## monoclinic KBa$_{2}$AcS$_{4}$ (P2/m)
r2SCAN+rVV10 shifted to the HSE06 gap results
RI at 589 nm (42° from the c axis): 2.19
index of refraction along b at a wavelength of 589 nm: 2.21
refractive index for 589 nm light polarised at an angle of 23° to the a-axis: 2.26

## orthorhombic EuDyCuS$_{3}$ (Pnma)
r2SCAN shifted to the HSE06 gap results
refractive index for 589 nm light polarised parallel to the a-axis: 2.59
index of refraction along b at a wavelength of 589 nm: 2.24
real part of the refractive index for E ∥ c at 589 nm: 2.51

## triclinic C$_{9}$H$_{8}$F$_{7}$NSi (P$\bar{1}$)
r2SCAN+rVV10 shifted to the HSE06 gap results
refractive index for 589 nm light polarised at an angle of 56° to the a-axis: 1.48
refractive index for 589 nm light polarised at an angle of 35° to the a-axis: 1.70
refractive index n at 27° from [010] (λ = 589 nm): 1.72

## Cs3Pb2Br7 (I4/mmm)
r2SCAN shifted to the HSE06 gap with spin–orbit coupling results
real part of the refractive index at 589 nm with the electric field perpendicular to c: 2.23
real part of the refractive index for E ∥ c at 589 nm: 2.12

## triclinic Zn(O$_{2}$)Cl$_{2}$ (P$\bar{1}$)
r2SCAN+rVV10 shifted to the HSE06 gap results
RI at 589 nm (41° from the c axis): 1.65
refractive index for 589 nm light polarised at an angle of 18° to the a-axis: 1.67
RI at 589 nm (50° from the c axis): 1.76

## triclinic Ag$_{2}$C$_{2}$O$_{5}$ (P1)
r2SCAN shifted to the HSE06 gap results
refractive index for 589 nm light polarised at an angle of 37° to the a-axis: 1.67
RI at 589 nm (37° from the c axis): 1.86
refractive index n at 15° from [010] (λ = 589 nm): 1.91

## monoclinic Ra$_{2}$HgO$_{2}$I$_{2}$ (C2/m)
r2SCAN+rVV10 shifted to the HSE06 gap results
index of refraction along b at a wavelength of 589 nm: 2.06
RI at 589 nm (48° from the c axis): 2.07
refractive index for 589 nm light polarised at an angle of 14° to the a-axis: 2.14

## orthorhombic KCdPuTe$_{3}$ (Cmcm)
r2SCAN+rVV10 shifted to the HSE06 gap results
refractive index for 589 nm light polarised parallel to the a-axis: 3.01
index of refraction along b at a wavelength of 589 nm: 2.60
real part of the refractive index for E ∥ c at 589 nm: 2.92

## triclinic C$_{7}$H$_{5}$ClN$_{2}$O$_{2}$ (P$\bar{1}$)
r2SCAN+rVV10 shifted to the HSE06 gap results
refractive index n at 36° from [010] (λ = 589 nm): 1.50
refractive index for 589 nm light polarised at an angle of 51° to the a-axis: 1.97
RI at 589 nm (27° from the c axis): 2.20

## Cs2H2SiP4O14 (P-1)
r2SCAN shifted to the HSE06 gap results
refractive index n at 37° from [010] (λ = 589 nm): 1.55
RI at 589 nm (27° from the c axis): 1.55
refractive index for 589 nm light polarised at an angle of 41° to the a-axis: 1.57

## monoclinic C$_{13}$H$_{15}$BrF$_{4}$N$_{2}$ (Cc)
r2SCAN+rVV10 shifted to the HSE06 gap results
index of refraction along b at a wavelength of 589 nm: 1.65
refractive index for 589 nm light polarised at an angle of 33° to the a-axis: 1.74
RI at 589 nm (11° from the c axis): 1.78

## monoclinic C$_{13}$H$_{12}$ClNO (P2$_{1}$)
r2SCAN+rVV10 shifted to the HSE06 gap results
refractive index for 589 nm light polarised at an angle of 33° to the a-axis: 1.83
index of refraction along b at a wavelength of 589 nm: 2.04
RI at 589 nm (23° from the c axis): 2.37

## C12H15NO (P21)
r2SCAN+rVV10 shifted to the HSE06 gap results
index of refraction along b at a wavelength of 589 nm: 1.63
refractive index for 589 nm light polarised at an angle of 34° to the a-axis: 1.63
RI at 589 nm (46° from the c axis): 1.74

## monoclinic Th$_{2}$O(AsO$_{3}$)(AsO$_{4}$) (Cm)
r2SCAN shifted to the HSE06 gap results
index of refraction along b at a wavelength of 589 nm: 1.91
refractive index for 589 nm light polarised at an angle of 60° to the a-axis: 1.93
RI at 589 nm (24° from the c axis): 2.00

## rhombohedral CaTiO$_{3}$ (calcium titanate) (R$\bar{3}$)
r2SCAN shifted to the HSE06 gap results
real part of the refractive index at 589 nm with the electric field perpendicular to c: 2.12
real part of the refractive index for E ∥ c at 589 nm: 1.99
observed: CaTiO3 (perovskite, Pnma): refractive index 2.38 (at 589 nm, single value); CaTiO3 (perovskite, orthorhombic, Pnma): refractive index 2.38 (at 589 nm)

## rhombohedral Lu$_{2}$NiGeO$_{6}$ (R$\bar{3}$)
r2SCAN+U shifted to the HSE06 gap results
real part of the refractive index at 589 nm with the electric field perpendicular to c: 2.05
real part of the refractive index for E ∥ c at 589 nm: 2.00

## monoclinic C$_{4}$H$_{5}$CdN$_{3}$O$_{6}$ (P2$_{1}$/c)
r2SCAN+rVV10 shifted to the HSE06 gap results
refractive index for 589 nm light polarised parallel to the a-axis: 1.57
index of refraction along b at a wavelength of 589 nm: 1.70
refractive index along c* at a wavelength of 589 nm: 1.82

## triclinic V$_{3}$SeI$_{3}$Br$_{4}$ (P1)
r2SCAN+U+rVV10 shifted to the HSE06 gap results
refractive index for 589 nm light polarised at an angle of 49° to the a-axis: 2.26
refractive index n at 22° from [010] (λ = 589 nm): 2.53
refractive index for 589 nm light polarised at an angle of 42° to the a-axis: 2.53

## orthorhombic Y$_{3}$AsSe$_{6}$ (Cmc2$_{1}$)
r2SCAN+rVV10 shifted to the HSE06 gap results
refractive index for 589 nm light polarised parallel to the a-axis: 3.30
index of refraction along b at a wavelength of 589 nm: 3.72
real part of the refractive index for E ∥ c at 589 nm: 4.07

## orthorhombic NaCdP (Pnma)
r2SCAN shifted to the HSE06 gap results
refractive index for 589 nm light polarised parallel to the a-axis: 3.33
index of refraction along b at a wavelength of 589 nm: 3.44
real part of the refractive index for E ∥ c at 589 nm: 4.02

## monoclinic Sr$_{2}$ZnSbN (P2$_{1}$/m)
r2SCAN+rVV10 shifted to the HSE06 gap results
RI at 589 nm (5° from the c axis): 3.00
refractive index at 589 nm nearly normal to the bc plane: 3.36
index of refraction along b at a wavelength of 589 nm: 3.88

## orthorhombic CsTb$_{2}$Ag$_{3}$Te$_{5}$ (Cmcm)
r2SCAN+rVV10 shifted to the HSE06 gap results
refractive index for 589 nm light polarised parallel to the a-axis: 3.56
index of refraction along b at a wavelength of 589 nm: 3.45
real part of the refractive index for E ∥ c at 589 nm: 3.67

## CaBi2O(PO4)2 (Pnma)
r2SCAN shifted to the HSE06 gap with spin–orbit coupling results
refractive index for 589 nm light polarised parallel to the a-axis: 2.06
index of refraction along b at a wavelength of 589 nm: 2.05
real part of the refractive index for E ∥ c at 589 nm: 1.95

## scheelite-type sodium cerium molybdate (I$\bar{4}$)
r2SCAN+U shifted to the HSE06 gap results
real part of the refractive index at 589 nm with the electric field perpendicular to c: 2.10
real part of the refractive index for E ∥ c at 589 nm: 2.05

## triclinic C$_{4}$H$_{12}$F$_{3}$FeN$_{2}$O$_{4}$S (P$\bar{1}$)
r2SCAN+rVV10 shifted to the HSE06 gap results
RI at 589 nm (52° from the c axis): 1.60
refractive index for 589 nm light polarised at an angle of 18° to the a-axis: 1.61
refractive index at 589 nm for light polarized in a second direction, also 52° from c: 1.64

## monoclinic KMnP$_{4}$O$_{12}$ (C2/m)
r2SCAN+U shifted to the HSE06 gap results
RI at 589 nm (34° from the c axis): 1.56
index of refraction along b at a wavelength of 589 nm: 1.56
refractive index for 589 nm light polarised at an angle of 22° to the a-axis: 1.62

## triclinic C$_{18}$H$_{10}$O$_{4}$ (P$\bar{1}$)
r2SCAN+rVV10 shifted to the HSE06 gap results
refractive index for 589 nm light polarised at an angle of 14° to the a-axis: 1.60
refractive index n at 33° from [010] (λ = 589 nm): 2.13
RI at 589 nm (60° from the c axis): 5.56

## orthorhombic Mg$_{4}$Te$_{3}$S (Pmm2)
r2SCAN+rVV10 shifted to the HSE06 gap results
refractive index for 589 nm light polarised parallel to the a-axis: 2.33
index of refraction along b at a wavelength of 589 nm: 2.35
real part of the refractive index for E ∥ c at 589 nm: 2.35

## orthorhombic RhPTe (Pca2$_{1}$)
r2SCAN shifted to the HSE06 gap results
refractive index for 589 nm light polarised parallel to the a-axis: 5.77
index of refraction along b at a wavelength of 589 nm: 5.56
real part of the refractive index for E ∥ c at 589 nm: 5.54

## monoclinic Sb$_{2}$OS$_{2}$ (antimony oxysulfide) (C2/m)
r2SCAN+rVV10 shifted to the HSE06 gap results
refractive index for 589 nm light polarised at an angle of 3° to the a-axis: 3.13
589 nm index of refraction with vibration direction nearly normal to (001): 3.35
index of refraction along b at a wavelength of 589 nm: 3.58
observed: refractive index 2.74 (kermesite, at 589 nm, middle principal value)

## triclinic C$_{18}$H$_{10}$Cl$_{8}$CuF$_{4}$N$_{2}$S$_{2}$ (P$\bar{1}$)
r2SCAN+rVV10 shifted to the HSE06 gap results
RI at 589 nm (35° from the c axis): 1.74
refractive index n at 17° from [010] (λ = 589 nm): 1.78
refractive index for 589 nm light polarised at an angle of 59° to the a-axis: 1.90

## GeTa(PO4)3 (R3c)
r2SCAN shifted to the HSE06 gap results
real part of the refractive index at 589 nm with the electric field perpendicular to c: 1.71
real part of the refractive index for E ∥ c at 589 nm: 1.69